First-principles data

When TlBa2MnO5 in Ima2 is calculated with r2SCAN+U, the magnetic moment is 0.00 μB per formula unit.

When HfZr2VN4 in Pmmm, #47 is calculated with DFT (LDA), the magnetic moment is 0.00 μB per formula unit.

We ran DFT-r2SCAN on Cr2Pd2C in R-3m, #166 and found that its magnetic moment is 0.00 μB per formula unit.

When Li2Zn3O4 in Pmn21, #31 is calculated with DFT-r2SCAN, the magnetic moment is 0.00 μB per formula unit.

We ran DFT-r2SCAN on LiCeOTe in P4/nmm and found that its magnetic moment is 0.00 μB per formula unit.

We ran DFT-r2SCAN on Ba4CaSb3O12 in Im-3m and found that its magnetic moment is 0.00 μB per formula unit.

We ran DFT-r2SCAN on Gd2S3-type Y2O3 in Pnma and found that its magnetic moment is 0.00 μB per formula unit.

We ran r2SCAN+rVV10 on Sr3YO4 in I-43m, #217 and found that its magnetic moment is 0.00 μB per formula unit.